First-principles data

Within r2SCAN, TiNi3 (#194) is found to have a current spin polarization P (majority minus minority) of 0.00 %, a smallest principal plasma frequency of 2.07 eV, a largest principal plasma frequency of 2.57 eV, a resistivity–MFP product of 36.4 10⁻¹⁶ Ω m², a product of bulk resistivity and mean free path along the most favourable axis of 21.6 10⁻¹⁶ Ω m² and a resistivity × electron MFP, worst axis of 55.3 10⁻¹⁶ Ω m².